Within r2SCAN, La3Mg3In8 [Immm] is found to have a median phonon energy weighted by contribution to the resistivity at 77 K of 8.7 meV. ScGe [I4_1/amd] was studied in r2SCAN, where its median phonon energy weighted by contribution to the resistivity at 77 K equals 17 meV. C40 NbSi2 was studied in r2SCAN, where its median phonon energy weighted by contribution to the resistivity at 77 K equals 23 meV. Within r2SCAN, Ba5Al5Sn [P-6m2] is found to have a median phonon energy weighted by contribution to the resistivity at 77 K of 8.8 meV. HfCuSiAs [P4/nmm] was studied in r2SCAN, where its median phonon energy weighted by contribution to the resistivity at 77 K equals 15 meV. Within PBEsol+SOC, Zr4C2SbSe [P-6m2] is found to have a median phonon energy weighted by contribution to the resistivity at 77 K of 12 meV. Within r2SCAN, LaCoSi3 [I4mm] is found to have a median phonon energy weighted by contribution to the resistivity at 77 K of 19 meV.